First-principles data

At the r2SCAN level, monoclinic CrFe2PtPd2 (C2/m) (remark: another spin order may be lower) shows a magnetic moment per formula unit of 10.22 μB.

According to PBEsol+SOC, tetragonal MnSn4Te5 (I4) (remark: not the ground state) has a magnetic moment per formula unit of 4.99 μB.

At the r2SCAN level, Bi2Ga4O9 (Pbam) shows a total magnetic moment per formula unit of 0.00 μ_B.

According to rev-vdW-DF2, monoclinic Ta3MoS8 (Cm) has a magnetic moment of 0.00 μB per formula unit.

According to HSE06, LiAg3Ga20S32 (I-42m) has a total spin moment of 0.00 μB per formula unit.

According to r2SCAN, CeSeS (Immm) has a total magnetic moment per formula unit of 0.8 μ_B.

At the PBEsol level, tetragonal Mn2GaAl2Pb (P4mm) (remark: another spin order may be lower) shows a total magnetic moment per formula unit of 4.06 μ_B.

At the r²SCAN+rVV10 level, tetragonal V5Si3 (I4/mcm) shows a total spin moment of 0.00 μB per formula unit.

At the r2SCAN level, orthorhombic MnCoNi4 (Pmmm) shows a total magnetic moment of 8.12 μB per formula unit.

According to r2SCAN, tetragonal V3WRe5Al (P4mm) has a magnetic moment of 0.00 μB/formula unit.

At the revTPSS level, La2Ir (Pnma) shows a total spin moment of 0.00 μB/formula unit.

At the r2SCAN level, tetragonal Cu3AsTe4 (I-42m) shows a net magnetic moment of 0.00 μB per formula unit.